Simulation summary

Cu<sub>2</sub>FeGeTe<sub>4</sub> (space group #121) | r²SCAN+rVV10 | principal component of the electric field gradient at the copper site -0.70 ×10²¹ V/m² | EFG asymmetry (Cu) 0.07 | absolute value of eQV_zz/h at the copper nucleus 3.72 MHz | maximum copper nuclear quadrupole resonance (NQR) frequency 1.86 MHz | principal component of the electric field gradient at the iron site -10.6 ×10²¹ V/m² | EFG asymmetry (Fe) 0.04
La<sub>3</sub>WO<sub>6</sub>(BO<sub>3</sub>) (space group #173) | r²SCAN+SOC | valence-band spin-splitting energy 8 meV | conduction-electron spin splitting 7 meV | SOC-induced spin-splitting parameter α (conduction band) 0.05 eV Å
FeAlO<sub>3</sub> (iron aluminum oxide) (space group #148) | r²SCAN+U | K<sub>0</sub> 233 GPa
Mg<sub>2</sub>PbCl<sub>6</sub> (magnesium lead chloride) (space group #162) | HSE06+BSE | E<sub>B</sub> of the lowest-lying direct exciton 0.877 eV | energy of the lowest optically active exciton 4.384 eV | 589 nm refractive index with excitonic contributions included 2.137